Compound	Space group	Functional	Electron mobility μ_e (full matrix elements) [cm²/(V s)]
chalcopyrite AgAlS2	I-42d	full matrix elements in PBEsol, on HSE06's bands	330